When HfMoN₂ (space group P4/mmm) is calculated with DFT-PBEsol, the cell volume is 127.7 Å³ and the number of formula units Z is 3.
We ran r²SCAN+D4 on Sc₂CI₂ (space group P-3m1) and found that its unit-cell volume (Z = 1) is 116.8 Å³.